Simulation summary

- Sc₂Ni₂Cd₃ [Cmmm]: r2SCAN conventional cell volume (Z = 2) 255.9 Å³, volume per atom 18.28 Å³
- HfAl₂Mn₃ [P4/mmm]: HSE06 conventional cell volume (6 atoms) 100.7 Å³, volume per atom 16.78 Å³